First-principles data

| compound | space group | method | C11 [GPa] | C12 [GPa] | C13 [GPa] | C22 [GPa] | C23 [GPa] | C33 [GPa] |
|---|---|---|---|---|---|---|---|---|
| Fe₂CoAl₈ | C2/m | DFT (r2SCAN) | 209 | 36.1 | 64.1 | 238 | 68.6 | 201 |